First-principles data

According to r²SCAN+U, Na2PbUBr8 (P2/m) has a net magnetization of 0.056 T.

According to DFT-r2SCAN, La3ScAl2O9 (P-3m1) has an effective mass of electrons of 0.65 m0.

At the AM05 level, ScPtPd2 (P4/mmm) shows a V/N of 15.3 Å3/atom.

According to DFT-PBEsol, AgF3 (P6322) has a V/N of 13.6 Å3/atom.

At the DFT-PBEsol level, a (100) slab of NbPd2 (I4/mmm) (6.7-Å-thick slab) shows a calculated band-gap energy of 0.00 eV.

According to DFT-r2SCAN, a neutral O monovacancy (on the site with bonds of Ga 1.94, In 2.21, In 2.21, In 2.23 Å) in ordered crystalline InGaZnO4 (q = 0) (remark: this method missed its lab check) has an E_form vs. ½ O2(g) of 4.81 eV.

According to DFT-r2SCAN, Sc5Ag3 (P4/mmm) has a V/N of 21.2 Å3/atom.

According to r²SCAN+rVV10 shifted to the HSE06 gap, C11H14N2O4 (P-1) has a calculated offset of the absorption onset above the band gap of 0.03 eV, a direct absorption onset at α = 10 μm⁻¹ of 2.80 eV, a direct absorption coefficient at 589 nm of 0.00 per μm and a limiting efficiency of a 0.5-micrometre-thick solar cell based on the direct absorption spectrum of 5.7 %.

At the G0W0 from r²SCAN, before the exciton level, TiSn2O6 (P42/mnm) shows a one-shot GW bandgap before subtracting the exciton binding energy of 3.94 eV.

At the DD-PBE0 level, KB3S5 (P1) (-2.4% axial strain in the [010] direction) shows a calculated band-gap energy of 4.30 eV.

At the DFT-r2SCAN level, La5Co2Al2 (Pbam) shows a V/N of 25.6 Å3/atom.

At the DFT (LDA) level, ordered PbSi0.5Ge1.5 (Cm) (lattice fixed to that of Sn2SiGe3) shows a lowest optical-branch frequency at the BZ center (negative for an imaginary mode) of 41.70 cm⁻¹.

According to r²SCANh, In4PAs2Sb (I-4) has a calculated band-gap energy of 0.57 eV.

At the DFT-r2SCAN level, ScTiIrCu (F-43m) shows a 3d orbital population per Sc atom (occupied states) of 2.0, a DOS-weighted average of E − E_F over occupied Sc 3d states of -2.81 eV, a 3d orbital population per Ti atom (occupied states) of 2.9, a DOS-weighted average of E − E_F over occupied Ti 3d states of -2.26 eV, a 5d orbital population per Ir atom (occupied states) of 8.0 and a DOS-weighted average of E − E_F over occupied Ir 5d states of -3.45 eV.

At the r²SCAN+U level, MnTiO4 (P21/c) (calculated at 600 K) shows a lattice thermal conductivity κ_L of 6.8 W m⁻¹ K⁻¹, a phonon thermal conductivity of the isotopically pure crystal of 6.8 W m⁻¹ K⁻¹, a lattice thermal conductivity at a grain size of 100 nm of 5.5 W m⁻¹ K⁻¹, a thermal diffusivity α (lattice only) of 1.8 mm²/s, an isochoric heat capacity Cv of 3.83 MJ/(m³ K) and an anharmonic phonon line width in % of frequency (heat-capacity-weighted average) of 4.5.

At the r²SCAN+rVV10 level, C6H4MoN6O8Zn2 (I-42m) shows a bulk modulus divided by modulus of rigidity of 1.65, a speed of sound (longitudinal) of 2.53 km/s, a transverse sound velocity of 1.46 km/s, a mean acoustic wave velocity of 1.62 km/s, a Debye temperature of 192 K and a κ_min of 0.48 W m⁻¹ K⁻¹.

At the r²SCAN+rVV10, against HSE06's band edges level, a Ru dopant on a Te site in In2TeSe4 (I4/m) shows a defect donor level below the conduction band edge of 1.65 eV, an acceptor charge transition level referenced to the VBM of 1.37 eV and an energy separation between the deepest defect level and the nearest band edge of 0.68 eV.

According to r²SCAN+rVV10, C20H6F8N6O6 (P-1) has an elastic modulus c44 of 11.8 GPa, an elastic modulus c55 of 6.2 GPa, an elastic modulus c66 of 5.9 GPa, an elastic modulus c14 of -0.4 GPa, an elastic modulus c15 of -1.2 GPa and an elastic modulus c16 of -1.9 GPa.

At the DFT-r2SCAN level, PdHgIn4 (P4/mmm) (lattice fixed to that of PdZnIn4) shows a near-Fermi-level density of states (DOS, window half-width ≈ 0.2 eV) of 0.326 states/eV per atom.

According to DFT-r2SCAN, Ca5Sn3 (I4/mcm) has a lightness (L*) of 79, a CIELAB a* of -4, a b* coordinate in CIELAB colour space of 3 and a C* (CIELAB color) of 5.

According to r²SCAN+rVV10, scheelite-type CaZnF4(001) with a hexagonal HfB2(11-20) overlayer has a shortest nearest-neighbour distance across the interface of 2.10 Å and an interface dipole (ID) of 0.16 eV.

At the DFT-r2SCAN level, Mg6AuSn2 (Immm) shows an Au 5d partial density of states at the Fermi level per eV per Au atom of 0.015, a Sn 5s partial density of states at the Fermi level per eV per Sn atom of 0.044 and a Sn 5p partial density of states at the Fermi level per eV per Sn atom of 0.64.

At the DFT-r2SCAN level, FeCo3Ga2 (P-3m1) shows a 4p orbital population per Ga atom (occupied states) of 2.6 and a DOS-weighted average of E − E_F over occupied Ga 4p states of -4.19 eV.

At the DFT-r2SCAN level, Ba2Au6ZnAl (R-3m) shows a mean Ba Bader volume of 27.8 Å³, a mean Au Bader volume of 28.0 Å³, a mean Zn Bader volume of 13.8 Å³ and a mean Al Bader volume of 6.1 Å³.